Computed values

Within DFT (r2SCAN), Y3Hf2N5 (P63/mmc) is found to have a magnetization M of 0.00 μB/atom.
Within DFT (r2SCAN), In₃CuCa₂ (No. 8) is found to have a magnetization M of 0.00 μB/atom.
Within r²SCAN+rVV10, EuSr₂Te₃ (No. 164) is found to have a magnetization M of 1.17 μB/atom.
Within DFT (r2SCAN), Fe5Ir (Cmmm) is found to have a magnetization M of 2.45 μB/atom.
Within DFT (r2SCAN), Ga₈PdMn₂ (No. 123) is found to have a magnetization M of 0.02 μB/atom.
Within r²SCAN+U, Ti₂Li₂K₃F₁₁ (No. 71) (remark: the magnetic order is undecided) is found to have a magnetization M of 0.11 μB/atom.
CdZn3 (P63/mmc) was studied in r²SCAN+rVV10, where its magnetization M equals 0.00 μB/atom.
Fe₁₂CaB₆ (No. 166) was studied in DFT (r2SCAN), where its magnetization M equals 1.40 μB/atom.
Within DFT (r2SCAN), Mn5ZnGa4 (P4/mmm) is found to have a magnetization M of 0.34 μB/atom.
hexagonal Gd2O3 (P-3m1) was studied in DFT (r2SCAN), where its magnetization M equals 0.00 μB/atom.
M-type hexaferrite Fe₁₂BaO₁₉ was studied in r²SCAN+U, where its magnetization M equals 0.62 μB/atom. When it is measured, the saturation moment per atom is 0.616 μB (M-type magnetoplumbite).
MgAgAs-type SnNiHf was studied in DFT (r2SCAN), where its magnetization M equals 0.00 μB/atom.
Within DFT (r2SCAN), GaPt₈Fe₂ (No. 12) is found to have a magnetization M of 0.79 μB/atom.
PbKRb₂Cl₆ (No. 14) was studied in r²SCAN+rVV10, where its magnetization M equals 0.00 μB/atom.
Ca5VO6 (C2/m) was studied in r²SCAN+U, where its magnetization M equals 0.00 μB/atom.
Y₇La₅ (No. 12) was studied in DFT (r2SCAN), where its magnetization M equals 0.00 μB/atom.
Within r²SCAN+U, Cu₂Ti₃NbP₆O₂₄ (No. 146) is found to have a magnetization M of 0.03 μB/atom.
Within hybrid DFT (HSE06), Fe₂RuSr₃O₉ (No. 123) is found to have a magnetization M of 0.76 μB/atom.
Within DFT (r2SCAN), Al₂CaO₄ (No. 186) is found to have a magnetization M of 0.00 μB/atom.
Within r²SCAN+U, Sr5Cu2O8 (I4/mmm) is found to have a magnetization M of 0.00 μB/atom.
Within DFT (r2SCAN), NbCuBaS₄ (No. 82) is found to have a magnetization M of 0.00 μB/atom.
WCu₂O₄ (No. 88) was studied in r²SCAN+U, where its magnetization M equals 0.00 μB/atom.
Within DFT (r2SCAN), IrBi₆O₁₂ (No. 148) is found to have a magnetization M of 0.00 μB/atom.
BiPb₉Pd₁₀CoZr₁₀ (No. 25) was studied in DFT (r2SCAN) (remark: the magnetic order is undecided), where its magnetization M equals 0.06 μB/atom.
V₂PuKO₈ (No. 12) was studied in r²SCAN+U, where its magnetization M equals 0.25 μB/atom.
Ga6Se5S4 (Pmmn) was studied in HSE06+D3, where its magnetization M equals 0.00 μB/atom.
MnAu5 (Amm2) was studied in DFT (PBEsol) (remark: not the ground state), where its magnetization M equals 0.72 μB/atom.
Ce₂ICl₅ (No. 6) was studied in r²SCAN+U, where its magnetization M equals 0.25 μB/atom.
CuCa₃Sr (No. 221) was studied in DFT (r2SCAN), where its magnetization M equals 0.00 μB/atom.
Within DFT (r2SCAN), GaTa₃C (No. 63) is found to have a magnetization M of 0.00 μB/atom.
Ti₅MgN₆ (No. 12) was studied in DFT (r2SCAN), where its magnetization M equals 0.00 μB/atom.
GaCd₂AgSe₂S₂ (No. 8) was studied in r²SCAN+rVV10, where its magnetization M equals 0.00 μB/atom.